At the PET-OMat-S (machine-learned potential) level, In2PdNi (space group P4/mmm) shows a mean atomic volume of 17.0 Å³/atom.
According to r²SCAN+rVV10, Y3In3HfSe8 (space group R-3m) (at 300 K) has a κ_lat of 0.79 W m⁻¹ K⁻¹, a lattice thermal conductivity κ_l in the absence of isotopic disorder of 0.80 W m⁻¹ K⁻¹, a phonon thermal conductivity for a grain size of 100 nm of 0.70 W m⁻¹ K⁻¹, a lattice thermal diffusivity (D_lat) of 0.56 mm²/s, a constant-volume volumetric heat capacity ρc_v of 1.40 MJ/(m³ K) and a specific-heat-weighted anharmonic phonon linewidth in percent of frequency of 4.4.
At the r²SCAN+SOC level, copper mercury gallium sulfide (CuHg2GaS4) (space group I-4) shows a Δ_SO of 0.066 eV, a valence-band spin splitting Δ_v of 0.00 meV, a valence-band spin-splitting coefficient α of 0.10 eV Å, a spin splitting Δ_CB of 0.00 meV and a SOC-induced spin-splitting parameter α (conduction band) of 0.05 eV Å.
At the r²SCAN with HSE06 band edges level, Y on Ba's site in Ba2LaTaO6 (space group C2/m) (remark: further charges may be stable) shows a (0/1+) level relative to the valence band maximum of 4.65 eV and a (0/1+) level's depth below the conduction band minimum of 0.45 eV.
According to r²SCAN+rVV10, Si0.69Mg0.31O0.46N0.82 glass (remark: a learned potential made the glass; this method failed its lab check; its conductivities tend to be low) has an Allen–Feldman κ at 600 K of 1.53 W m⁻¹ K⁻¹.
According to r²SCAN, Ca2HfPt4Ga3 intermetallic (space group P-4m2) has a reflectivity for light of wavelength 450 nm of 47 %, a reflectivity for light of wavelength 550 nm of 50 %, a reflectivity for light of wavelength 633 nm of 60 % and a reflectivity for light of wavelength 650 nm of 61 %.
According to r²SCAN+rVV10, cesium lead gallium selenide (CsPbGaSe3) (space group Cmcm) has an average Bader volume per Cs atom of 39.2 Å³, an average Bader volume per Pb atom of 25.1 Å³, an average Bader volume per Ga atom of 15.0 Å³ and an average Bader volume per Se atom of 38.3 Å³.
At the Eliashberg theory (on r²SCAN's linear response, with PBEsol's spin-orbit correction) level, TaW7 intermetallic (space group P4/mmm) shows a r2SCAN electronic specific heat coefficient γ, including any spin-orbit correction of 6.91 mJ/(mol K²), a superconducting transition temperature from anisotropic Eliashberg theory in r2SCAN, including any correction for spin-orbit coupling of 0.0 K, an electron-phonon coupling constant λ of 0.18, an isotropic Eliashberg T_c of 0.0 K, a λ⟨ω²⟩ (r2SCAN, with any SOC correction) of 74 meV² and a logarithmic average phonon frequency ω_log in r2SCAN, including any spin-orbit correction of 18.8 meV.
According to r²SCAN, rhodium ruthenium niobium oxide (RhRuNbO6) (space group P-31c) has a 4d orbital population per Rh atom (occupied states) of 7.3, an occupied Rh 4d band centre relative to E_F of -3.33 eV, a 4d orbital population per Ru atom (occupied states) of 5.8, an occupied Ru 4d band centre relative to E_F of -3.69 eV, a 4d orbital population per Nb atom (occupied states) of 2.6 and an occupied Nb 4d band centre relative to E_F of -5.39 eV.
At the r²SCAN+rVV10 level, AgBrS2Te (space group P21/m) shows a D(E_F) with spin-orbit interaction of 0.05 per eV per atom.
At the r²SCAN+rVV10 level, MgGa2I8 (space group C2/m) shows an energy above hull (E_hull) of 6 meV atom⁻¹, a cohesive energy E_c of 2.50 eV/atom, a crystal density of 4.54 g cm⁻³ and a formation energy with SOC of -0.709 eV/atom.
According to r²SCAN, Ta4WMn (space group P4/mmm) has a volume-normalized absorption cross section of a small nanosphere in water (400–700 nm) of 10 μm²/μm³ and a volume-normalized absorption cross section of a small nanosphere in water (700–1350 nm) of 4.5 μm²/μm³.
At the HSE06 level, Sc in place of Ni at the interface of NiGe(101) on Ge(111) (1.79×10¹⁴ per cm²) (remark: another sort of site lies lower; a nearly equal site gives another shift; a lone dopant may differ; an idealized interface; the same calculation in r2SCAN failed its lab check) shows an n-type Schottky barrier height of 0.57 eV and a SBH for holes of 0.18 eV.
At the r²SCAN+rVV10 level, Ge2La2Te (space group R-3m) shows a 5d-projected local density of states at the Fermi level per eV per lanthanum atom of 0.54, a 4f-projected local density of states at the Fermi level per eV per lanthanum atom of 0.12, a 4s-projected local density of states at the Fermi level per eV per germanium atom of 0.037, a 4p-projected local density of states at the Fermi level per eV per germanium atom of 0.25, a 5s-projected local density of states at the Fermi level per eV per tellurium atom of 0.007 and a 5p-projected local density of states at the Fermi level per eV per tellurium atom of 0.074.
According to r²SCAN, strontium palladium boride (SrPd4B) (space group Pnma) has a B quadrupolar coupling magnitude of 0.641 MHz and a highest nuclear quadrupole resonance frequency of boron of 0.339 MHz.
At the r²SCAN+SOC level, hole transport in sodium gold antimonide (Na2AuSb) (space group Cmcm) (remark: The undoped crystal's own electrons and holes change the coefficient by 10 μV/K or more up to 10¹⁹ per cm³ at 600 K and up to 10¹⁹ at 900 K, and the second set's often at heavier doping and lower temperature too. Those values, of which some even have their sign reversed, hang on the gap, and on giving electrons and holes the same relaxation time. r2SCAN usually makes a gap too narrow. HSE06 gives these bands a gap of 0.53 eV) shows a Seebeck coefficient (1e+18 cm⁻³ doping, 600 K) of 156 μV/K, a Seebeck coefficient (1e+19 cm⁻³ doping, 600 K) of 396 μV/K, a Seebeck coefficient (1e+20 cm⁻³ doping, 600 K) of 222 μV/K and a Seebeck coefficient (1e+21 cm⁻³ doping, 600 K) of 73 μV/K.